First-principles data

Ni3 Pt1 (R-3m, #166) was studied in PBEsol+DMFT, where its γel equals 69.64 mJ/(mol K²).
Within PBEsol+DMFT, Nb3C2 (P4/mbm) is found to have a γel of 5.585 mJ/(mol K²).
Within PBEsol+DMFT, B2 YRh (Pm-3m, #221) is found to have a γel of 2.686 mJ/(mol K²).
Within PBEsol+DMFT, CuAl2-type Ta2Ni is found to have a γel of 7.956 mJ/(mol K²).
Al1 B2 V2 (Cmmm, #65) (at the lattice parameters of Mn2AlB2) was studied in PBEsol+DMFT, where its γel equals 18.900 mJ/(mol K²).
ScCo2Ga2 (I4/mmm) (on the lattice of YCo2Ga2) was studied in PBEsol+DMFT, where its γel equals 8.585 mJ/(mol K²).
In2 Rh1 (I4/mcm, #140) was studied in PBEsol+DMFT, where its γel equals 3.741 mJ/(mol K²).
B1 Ru1 Y2 Zn1 (P4/mmm, #123) was studied in PBEsol+DMFT, where its γel equals 9.185 mJ/(mol K²).
Nb2CuCS2 (P3m1) was studied in PBEsol+DMFT, where its γel equals 3.984 mJ/(mol K²).
Within PBEsol+DMFT, Co7 Ga1 (Fm-3m, #225) is found to have a γel of 106.16 mJ/(mol K²).
ScCo2Sn (Fm-3m) (+3% biaxial strain in the (001) plane, other dimensions held) was studied in PBEsol+DMFT, where its γel equals 35.492 mJ/(mol K²).
Ru1 Ta1 W4 (P-3m1, #164) was studied in PBEsol+DMFT, where its γel equals 14.538 mJ/(mol K²).